Calculated properties

tetragonal B12Ge3Li2 in #131 by r²SCAN → cell volume (Z = 2) 325.4 Å³
orthorhombic MgO4Zn3 in #25 by GGA-PBEsol → cell volume 94.33 Å³, number of formula units Z 1